MgCu2In2S5 (Cm), under biaxial strain of +4.5% in the (010) plane, other dimensions fixed; PET-OMAD-S+D3(BJ) (machine-learned potential); min. optical phonon freq. at Γ (imag. as negative) 48.20 cm^-1
Pd2PtAu2 (R-3m); DFT-r2SCAN; elastic tensor component C11 262 GPa; elastic tensor component C12 149 GPa; elastic tensor component C13 144 GPa; elastic tensor component C33 251 GPa; elastic tensor component C44 31.8 GPa; elastic tensor component C14 -13.0 GPa
Cr3S4 (Fd-3m); DFT-r2SCAN; average Bader volume of Cr 11.1 Å³; average Bader volume of S 23.5 Å³
Mn2Pt2Cu3 (C2/m); DFT-r2SCAN; mass density 12.16 g cm⁻³; formation energy with respect to competing phases 90 meV per atom; cohesive energy 4.56 eV per atom; N(E_F) 0.36 per eV per atom
AgRh2F12 (P-1); r2SCAN+rVV10; F a-axis RMS displacement at 298 K 0.168 angstrom; RMS atomic displacement (F, b axis, 298 K) 0.172 angstrom; u_rms of F along c at 298 K 0.166 angstrom
FePd2Cu (P4/mmm); r2SCAN+rVV10; formation energy per atom -0.13 eV per atom
Ba3Fe3NbSi2O14 (P321); r2SCAN+U shifted to the HSE06 gap; E_onset (direct absorption, α = 1/μm) 4.27 eV; calculated onset–gap separation (E_onset − E_gap) 0.25 eV; E_onset (direct absorption, α = 10/μm) 4.56 eV; optical absorption coefficient for vertical transitions at a wavelength of 589 nm 0.00 per μm; ideal PCE at 0.5 μm absorber thickness (direct transitions only) 0.0 %
Mg2CdZnS4(100) surface (Pmn21); r2SCAN+rVV10; E_surf 0.67 J m⁻²
monoclinic BaCO3 (P21/m); DFT-r2SCAN; min. optical phonon freq. at Γ (imag. as negative) 62.34 cm^-1
Na2W2O7 (P-1); DFT-r2SCAN; r2SCAN high-frequency relative permittivity 3.49
NaSr2AcO4 (P2/m); DFT-HSE06; calculated energy gap 4.04 eV
V15Rh (Pm-3m); DFT-r2SCAN; bulk modulus 183 GPa
Na2LiAgCl4 (Imma); r2SCAN shifted to the HSE06 gap; E_onset (direct absorption, α = 1/μm) 5.50 eV; calculated onset–gap separation (E_onset − E_gap) 0.90 eV; E_onset (direct absorption, α = 10/μm) 6.75 eV; optical absorption coefficient for vertical transitions at a wavelength of 589 nm 0.00 per μm; ideal PCE at 0.5 μm absorber thickness (direct transitions only) 0.0 %
chalcopyrite MgSiAs2; r2SCAN+rVV10; mass density 3.62 g cm⁻³; formation energy with respect to competing phases -21 meV per atom; cohesive energy 3.60 eV per atom
Cs2KPa2O7 (I4/mmm); DFT-HSE06; calculated smallest direct gap 0.42 eV
BaSr2MgSi2O8 (P-3m1), (01-11) surface; DFT-r2SCAN (remark: about 2.3 eV more on a face of like energy); surface χ (semilocal DFT) -1.60 eV; surface ionization potential (semilocal DFT) 4.16 eV
MoTeO6 (R-3), interstitial O; r2SCAN with HSE06 band edges; (3+/2+) triple donor level above the valence band 0.81 eV; (3+/2+) triple donor level below the conduction band 2.06 eV; (2+/+) double donor level above the valence band 1.46 eV; (2+/+) double donor level below the conduction band 1.41 eV
BaAg2AsSe4 (I222); r2SCAN+rVV10; interband ε_2 at 0.5 eV 0.38; interband ε_2 at 0.75 eV 1.1; interband ε_2 at 1 eV 1.6; interband ε_2 at 1.25 eV 3.5; interband ε_2 at 1.5 eV 3.9; interband ε_2 at 2 eV 9.0
Na3Cr3SiS8 (R-3m); DFT-r2SCAN; energy above the convex hull 13 meV per atom; cohesive energy 3.96 eV per atom; mass density 3.02 g cm⁻³
Ba2Mg2P3 (C2/m); r2SCAN with spin–orbit coupling (remark: The undoped crystal's own electrons and holes change the coefficient by 10 μV/K or more up to 10¹⁸ per cm³ at 600 K and up to 10¹⁹ at 900 K, and the second set's often at heavier doping and lower temperature too. Those values, of which some even have their sign reversed, hang on the gap, and on giving electrons and holes the same relaxation time. r2SCAN usually makes a gap too narrow. HSE06 gives these bands a gap of 0.94 eV); σ/τ in the direction of maximum conductivity at zero doping and T = 300 K 7.6e-05 ×10¹⁸ per Ω m s; σ/τ in the direction of maximum conductivity at zero doping and T = 600 K 0.059 ×10¹⁸ per Ω m s; σ/τ in the direction of maximum conductivity at zero doping and T = 900 K 0.63 ×10¹⁸ per Ω m s; second-highest principal conductivity over scattering time at room temperature without doping 2.1e-05 ×10¹⁸ per Ω m s; second-highest principal conductivity over scattering time at 600 K without doping 0.014 ×10¹⁸ per Ω m s; second-highest principal conductivity over scattering time at 900 K without doping 0.13 ×10¹⁸ per Ω m s
YNi4Zn8(110) surface (I4/mmm), nonmagnetic calculation; DFT-r2SCAN; E_surf 1.49 J m⁻²
La2FePd3As4 (P-4m2); DFT-r2SCAN; average Bader volume of La 21.8 Å³; average Bader volume of Fe 14.2 Å³; average Bader volume of Pd 18.8 Å³; average Bader volume of As 20.1 Å³
Sr2Au3GaGe4 (P-4m2); DFT-r2SCAN; V_zz at the Sr nucleus 2.78 ×10²¹ V/m²; electric field gradient asymmetry η at the strontium nucleus 0.44; abs(C_Q) for Sr 20.5 MHz; highest zero-field quadrupole resonance frequency of the Sr nuclei 3.37 MHz; V_zz at the Ga nucleus -5.75 ×10²¹ V/m²; electric field gradient asymmetry η at the gallium nucleus 0.00
CaIn2F6 (C2/c); DFT-r2SCAN; V_zz at the Ca nucleus 1.96 ×10²¹ V/m²; electric field gradient asymmetry η at the calcium nucleus 0.03; abs(C_Q) for Ca 1.93 MHz; highest zero-field quadrupole resonance frequency of the Ca nuclei 0.413 MHz; V_zz at the In nucleus -19.4 ×10²¹ V/m²; electric field gradient asymmetry η at the indium nucleus 0.36